First-principles data

Within r²SCAN, Hf₄Sc₃N₈ (space group C2/m, No. 12) is found to have a mean Sc Bader volume of 8.8 Å^3, a mean Hf Bader volume of 10.6 Å^3 and a mean N Bader volume of 14.1 Å^3.
Within r²SCAN, HfMnRu2 (space group P4/mmm) is found to have a V_zz at the Hf nucleus of 0.37 ×10²¹ V/m², a η_Q(Hf) of 0.00, a magnitude of e²qQ/h at the Hf site of 30.2 MHz, a Hf NQR frequency ν_NQR (highest line) of 6.47 MHz, a V_zz at the Mn nucleus of 0.09 ×10²¹ V/m² and a η_Q(Mn) of 0.00.
Sc4AsP2Se (space group P2/m) was studied in r²SCAN, where its volume-specific absorption cross-section σ_abs/V of a small sphere in H₂O (400–700 nm) equals 12 μm²/μm³ and its volume-specific absorption cross-section σ_abs/V of a small sphere in H₂O (700–1350 nm) equals 7.9 μm²/μm³.
Ga2Al5P4Bi3 (space group R3m) was studied in PET-OMat-S (machine-learned potential), where its second-order elastic constant C44 equals 25.47 GPa, its Poisson's ratio ν_H in the Hill approximation equals 0.288, its longitudinal sound velocity v_l (polycrystalline) equals 4.326 km/s, its isotropic aggregate V_S equals 2.361 km/s and its θ_D from elastic constants equals 265.6 K.
Within r²SCAN, alpha-ZnP₂O₆ (space group C2/c, No. 15) is found to have a net magnetization of 0.00 Bohr magnetons per atom.
Within HSE06, CsVS₂O₈ (space group P-3, No. 147) is found to have a highest V on-site moment magnitude within atom-centered spheres of 1.58 μB.
Holes in AlBiS₃ (space group P2₁/c, No. 14) was studied in HSE06 + spin-orbit coupling, where its maximum power factor per unit relaxation time (PF/τ) at 300 K equals 14 ×10¹⁰ W/(m K² s) and its maximum power factor per unit relaxation time (PF/τ) at 600 K equals 27 ×10¹⁰ W/(m K² s).
Within r²SCAN+U, TiGa₃O₆ (space group R-3m, No. 166) (remark: the magnetic order is undecided) is found to have a maximum local magnetic moment of 0.24 μB, a μ_0M_s of 0.03 T, an unsigned degree of spin polarisation at E_F of 67 % and a magnetic energy difference ΔE = E_other − E_FM (lowest-energy other order) of 0.0 meV per magnetic atom.
tetragonal ZnSnAs₂ (110) on a cubic GaSb (110) substrate was studied in r²SCAN+rVV10, where its W_sep equals 1.45 J m-2, its minimum atom–atom distance between film and substrate equals 2.45 Å and its interface dipole potential equals 0.168 eV.
Al₂Ir₂FeTi₂Mg (space group P-4m2, No. 115) was studied in r²SCAN, where its magnitude of e²qQ/h at the Ti site equals 9.63 MHz, its Ti NQR frequency ν_NQR (highest line) equals 1.93 MHz, its V_zz at the Fe nucleus equals -0.17 ×10²¹ V/m², its η_Q(Fe) equals 0.00, its V_zz at the Al nucleus equals -0.22 ×10²¹ V/m² and its η_Q(Al) equals 0.70.
Sc₁₁Bi₁₂LaO₃₆ (space group P1, No. 1) was studied in r²SCAN, where its crystallographic density D_x equals 7.38 g/cm3 and its cohesive energy of the solid equals 5.49 eV/atom.
Within r²SCAN, Ti4CrRu3 (space group P4/mmm) is found to have a computed VBM–CBM gap of 0.00 eV.